PET-OMAD-S (machine-learned potential) gives TaRuN (space group P4/nmm, no. 129) a volume of 11.8 Å³/atom.
DFT-PBE predicts that L21 Rh2CuSn has a formation energy of -0.33 eV/atom.
r2SCAN+U gives Sr2NiTaO6 (space group I4/m, no. 87) a density of 7.03 g/cm³, an energy above competing phases of 31 meV/atom and a states at Fermi level of 0.08 per eV per atom.
a thermal average over PBEsol's bands (fitted to HSE06's) gives Cd2SiO4 (space group Fd-3m) (carriers: electrons) an electrons' conductivity mass on HSE06's bands of 0.313 mₑ.
DFT-HSE06 predicts that LiAuSe (space group Cmcm, no. 63) has a volume of 23.2 Å³/atom.
DFT-r2SCAN predicts that LiBaP (space group P-6m2, no. 187) has an electronic permittivity of 7.71.
r2SCAN, of the electrons alone, at long wavelengths gives Na3Sm2(BO3)3 (space group Ama2, no. 40) a refractive index of 1.733 and a birefringence of 0.033.
DFT-PBE predicts that Y2MnP3 (space group P63/mmc, no. 194) has a formation energy of -0.84 eV/atom.
DFT-PBE gives Cd3SSe2 (space group P3m1, no. 156) a lowest optical phonon at the zone centre (negative if imaginary) of 29.62 cm⁻¹.
r2SCAN+U predicts that BaFeAlO4 (space group Pm) has a theoretical band gap of 3.68 eV.
r2SCAN+rVV10 gives MgICl (space group P-3m1, no. 164) a density of 3.69 g/cm³, an energy above competing phases of 71 meV/atom and a cohesive energy of 3.16 eV/atom.
DFT-r2SCAN gives half-Heusler LiAuSb a formation energy of -0.50 eV/atom.